DFT results

At the DFT-HSE06 level, ordered MgTe₀.₈S₀.₂ in I4̄ shows a calculated energy gap of 3.30 eV. At the DFT-r2SCAN level, the Na₃Li₄SrAg₂Mg₂Te₈(001) surface in Pm shows an E_surf of 0.22 J m⁻². According to DFT-HSE06, CuNiSn₄ in P4/mmm has a N(E) within ~0.2 eV of EF of 0.339 states/eV per atom. At the DFT-r2SCAN level, Cs2KAgF6 in Fm-3m shows an energy above hull (E_hull) of 0.0 meV per atom, a cohesive energy of the solid of 3.41 eV/atom and a calculated density of 4.48 g/cm^3. According to DFT-r2SCAN, ordered CoAs₀.₅P₀.₅ in Pmc2₁ has a μ_0M_s of 0.14 T and a spin polarisation at the Fermi level of 53 %. According to DFT-r2SCAN, Fe3Co4Ga in P4/mmm has a volume per atom of 11.5 Å3/atom. According to DFT-r2SCAN, SrRh₆Si₃As in P6̄m2 has a reflectivity for light of wavelength 450 nm of 47 %, a reflectivity for light of wavelength 550 nm of 53 %, a reflectivity for light of wavelength 633 nm of 54 % and a reflectivity for light of wavelength 650 nm of 53 %. According to HSE06 + SOC, holes in Ba3SrTa2O9 in P63/m (remark: The holes are so heavy that they may hop rather than move in bands, which the calculation assumes) has a 900 K Seebeck coefficient when doped to 1e+18 carriers per cubic centimeter of 854 μV/K, a 900 K Seebeck coefficient when doped to 1e+19 carriers per cubic centimeter of 656 μV/K, a 900 K Seebeck coefficient when doped to 1e+20 carriers per cubic centimeter of 457 μV/K and a 900 K Seebeck coefficient when doped to 1e+21 carriers per cubic centimeter of 258 μV/K. At the DFT-r2SCAN level, HfPt₂Ag in I4/mmm shows a formation enthalpy of -0.82 eV/atom. At the DFT-r2SCAN level, Rb₂La₂IrO₇ in R3̄c shows a NN Ir–O separation of 1.93 Å, a NN La–O separation of 2.31 Å and a NN Rb–O separation of 2.79 Å. At the DFT-r2SCAN level, La8GaAl7O24 in Pm-3m shows a calculated energy gap of 4.00 eV. At the vdW-DF3-opt2 level, CuSe₃Br in Pmna shows an elastic stiffness constant C33 of 64.9 GPa, an elastic stiffness constant C44 of 15.5 GPa and an elastic stiffness constant C66 of 10.9 GPa. According to DFT-r2SCAN, BiRuS in Pc has a volume per atom of 19.7 Å3/atom. According to r2SCAN+rVV10, the VN(100)/HoRh(110) interface has a work of separation per unit area of 2.33 J m⁻², a minimum interfacial distance of 2.14 Å and a contact potential difference Φ(film) − Φ(substrate) of 0.0308 eV. According to BEEF-vdW, ordered Hf₀.₅Ti₀.₅B₂ in Immm has a formation enthalpy of -1.01 eV/atom. According to DFT-HSE06, niobium replacing molybdenum complexed with chlorine replacing sulfur in molybdenite (MoS₂) in P6₃/mmc has a pair binding energy for (Cl_S-Nb_Mo)⁰ from Cl_S¹⁺ + Nb_Mo¹⁻ (positive means attraction) of 0.71 eV and a pair binding energy for (Cl_S-Nb_Mo)¹⁻ from Cl_S⁰ + Nb_Mo¹⁻ (positive means attraction) of 0.23 eV. According to DFT-r2SCAN, interstitial hydrogen complexed with a missing nitrogen atom in GaN has a metastable (0/1+) charge transition level above the VBM of 1.49 eV. At the DFT-r2SCAN level, SmAuGe in P63mc shows an unscreened Drude plasma energy of 1.64 eV, a smallest eigenvalue of the unscreened plasma frequency tensor of 1.20 eV, an energy of the lowest plasmon mode of 14.06 eV, a plasmonic quality factor −ε1/ε2 at 633 nm of 0.21, a solar-weighted absorptance of an optically thick sample of 44 % and a T_lum (film thickness 10 nm) of 20 %. At the DFT (LDA) level, CsRbBr2F2 in I4mm shows a volume per atom of 26.5 Å3/atom. At the r2SCAN+U level, EuFeTeO₆ in P3̄1c (at 300 K) shows a 50% quantile of the κL-weighted phonon frequency distribution for a 100 nm grain size of 76 cm^-1 and a 90% quantile of the κL-weighted phonon frequency distribution for a 100 nm grain size of 291 cm^-1. At the DFT-HSE06 level, C₁₂H₁₂CuN₂O₆S in C2/c shows a max abs(m) in Cu atomic spheres of 0.76 μB. At the HSE06 + SOC level, conduction-band electrons in Ca₂Zn₂As₃ in C2/m shows a maximum S²σ/τ at 300 K of 8.0 ×10¹⁰ W/(m K² s), a maximum S²σ/τ at 600 K of 16 ×10¹⁰ W/(m K² s) and a maximum S²σ/τ at 900 K of 22 ×10¹⁰ W/(m K² s). According to r2SCAN+rVV10, C₁₃H₉CoN₅O₅ in C2/c has a 2p orbital population per N atom (occupied states) of 3.0, an occupied N 2p band centre relative to the VBM of -6.47 eV, a 1s orbital population per H atom (occupied states) of 0.7 and an occupied H 1s band centre relative to the VBM of -7.44 eV. According to HSE06 + SOC, conduction-band electrons in La₃ZnAlS₇ in P6₃ has a 300 K Seebeck coefficient when doped to 1e+18 carriers per cubic centimeter of -581 μV/K, a 300 K Seebeck coefficient when doped to 1e+19 carriers per cubic centimeter of -383 μV/K, a 300 K Seebeck coefficient when doped to 1e+20 carriers per cubic centimeter of -189 μV/K and a 300 K Seebeck coefficient when doped to 1e+21 carriers per cubic centimeter of -37 μV/K. According to r2SCAN+U, NaEuCu2F8 in I422 has a 2p orbital population per F atom (occupied states) of 5.6 and an occupied F 2p band centre relative to the VBM of -2.75 eV. At the DFT-r2SCAN level, KSr₂NpO₅ in Immm shows a net magnetization of 0.00 μB/atom. At the SevenNet-l3i5 (machine-learned potential) level, BaCa₅O₆ in C2/m (-1.5% biaxial strain in the (001) plane) shows a strain energy Es of 4.182 meV per atom and an average in-plane stress (tensile positive) of -2.925 GPa. At the DFT-HSE06 level, ordered Ga₀.₂₅Al₀.₇₅P₀.₅Sb₀.₅ in Cm (+3% biaxial strain in the (001) plane) shows a largest Sb–ligand distance in the first coordination shell of 2.718 Å and a lattice strain perpendicular to the (001) planes of -2.187 %. According to PET-OMat-S (machine-learned potential), V₆Cr₃Mo in Amm2 has a volume per atom of 13.0 Å3/atom. According to DFT-r2SCAN, Na₂ScF₅ in Cmcm has a principal component of the electric field gradient at the sodium site of 0.57 ×10²¹ V/m², a sodium electric field gradient (EFG) asymmetry parameter of 0.37, an absolute value of eQV_zz/h at the sodium nucleus of 1.43 MHz, a position of the highest-frequency peak in the sodium NQR spectrum of 0.733 MHz, a principal component of the electric field gradient at the scandium site of 3.81 ×10²¹ V/m² and a scandium electric field gradient (EFG) asymmetry parameter of 0.64. According to DFT-HSE06, Ca₃InN₃ in P6₃/m has a calculated direct gap Eg^dir of 1.80 eV and a calculated band gap with SOC of 1.45 eV. At the r2SCAN+U level, BaSrMnWO6 in F-43m shows a Néel point of 11 K, a mean-field estimate of the ordering temperature of 19 K, a θCW of -63 K and a magnon bandwidth of 4.3 meV.